Computed values

* RbTlGeO4 [I-4]: HSE06 unit cell volume (Z = 2) 266.4 Å³, volume per atom 19.03 Å³
* WC-type ZrSe [P-6m2]: LDA unit cell volume 38.25 Å³, number of formula units Z 1